First-principles data

Task: estimate the r2SCAN result for NaAuTe (P63/mmc).
Answer: unit cell volume 159.4 Å³ and number of formula units Z 2

Q: What does MACE-MPA-0 (machine-learned potential) give for Ga4Mg2Ca3 (C2/m, #12)?
A: The unit cell volume (Z = 2) is 442.6 Å³.

Q: What does PBE+D3(BJ) give for CaRb2H2Cl2 (P4/mmm, #123)?
A: The cell volume is 192.4 Å³ and the number of atoms in the cell is 7.

Task: estimate the PBEsol result for TaMoPt4 (Pmmm).
Answer: unit cell volume 91.26 Å³, number of atoms in the cell 6 and volume per atom 15.21 Å³